Simulation summary

Ca2RhAl3 (space group P63/mmc), (10-10) surface, 4.8 Å film
functional: hybrid DFT (HSE06)
remark: doubtful: it includes the strain energy of another functional's geometry
surface energy γ: 0.96 J m-2

W2Ga2Al2Si (tungsten gallium aluminum silicide) (space group C2/m), (31-1) face
functional: DFT (r2SCAN)
surface energy γ: 1.66 J m-2

antiperovskite PdMn3N, (110) face, top layer a half layer of Mn, then MnPdN
functional: DFT (r2SCAN)
surface energy γ: 1.82 J m-2

Pt2Te3 (platinum telluride) (space group R-3m), (0001) face
functional: r2SCAN+rVV10
surface energy γ: 0.25 J m-2

Ni8AlGe3 (nickel aluminum germanide) (space group Pm), (101) face, spin-unpolarized
functional: DFT (r2SCAN)
surface energy γ: 1.86 J m-2

intermetallic LaBi3 (space group I4/mmm), (100) face, 7.1 Å thick film
functional: hybrid DFT (HSE06)
remark: doubtful: it includes the strain energy of another functional's geometry
surface energy γ: 0.61 J m-2

SiO2 (space group C2/m), (010) face
functional: DFT (r2SCAN)
surface energy γ: 1.22 J m-2
experimental value: SiO2 (amorphous): mean surface energy = 0.26 J/m² (siloxane (Si-O-Si) surface)

CaGaC3 (calcium gallium carbide) (space group Pmmm), (001) face
functional: DFT (r2SCAN)
remark: perhaps lowered by a distortion
surface energy γ: 0.71 J m-2

intermetallic YZr2NbFe8 (space group P-4m2), (110) face
functional: r2SCAN+rVV10
surface energy γ: 2.56 J m-2

SnCd2SiN4 (space group Pmn21), (010) face
functional: DFT (r2SCAN)
surface energy γ: 1.15 J m-2

orthorhombic perovskite SnCdO3, (012) face
functional: DFT (r2SCAN)
surface energy γ: 1.42 J m-2

IrP3O9 (space group P-1), (01-1) face, top layer O, then P
functional: DFT (r2SCAN)
surface energy γ: 1.04 J m-2

Pd3S (space group Cmcm), (101) surface
functional: DFT (PBEsol)
surface energy γ: 1.18 J m-2

Ca9In3O2 (space group P-3m1), (10-12) surface
functional: DFT (r2SCAN)
surface energy γ: 0.76 J m-2

UCoAl (space group P-62m), (10-10) surface, 22.3 Å film
functional: SevenNet-l3i5 (machine-learned potential)
surface energy γ: 1.51 J m-2

Sc4ZrP5 (scandium zirconium phosphide) (space group Immm), (105) face
functional: DFT (r2SCAN)
surface energy γ: 0.83 J m-2

Sc2V3C4 (scandium vanadium carbide) (space group I4/m), (130) face
functional: DFT (r2SCAN)
surface energy γ: 1.86 J m-2

SrWN2 (strontium tungsten nitride) (space group P63/mmc), (10-11) face
functional: DFT (r2SCAN)
surface energy γ: 1.16 J m-2

TaRuB (tantalum ruthenium boride) (space group Pmma), (201) face
functional: r2SCAN+rVV10
surface energy γ: 3.50 J m-2

intermetallic ScHfIr2 (space group I4/mmm), (100) face, 6.6 Å thick film
functional: optB88-vdW
remark: doubtful: it includes the strain energy of another functional's geometry
surface energy γ: 2.04 J m-2

intermetallic Co3PdNi2 (space group P3m1), (11-20) face, 3.8 Å thick film
functional: EAM (force field)
surface energy γ: 2.06 J m-2

SiSe2 (space group P21/c), (100) face, top layer Se, then Se and Si
functional: r2SCAN+rVV10
surface energy γ: 0.12 J m-2

kesterite-type SnZnCu2S4, (123) face
functional: DFT (r2SCAN)
remark: may be polar
surface energy γ: 0.55 J m-2

B2 FeV, (211) face
functional: DFT (r2SCAN)
surface energy γ: 2.67 J m-2